- Hf2ZrTaFe8 (P3m1): r²SCAN volume of the conventional unit cell 172.7 Å³, number of atoms in the cell 12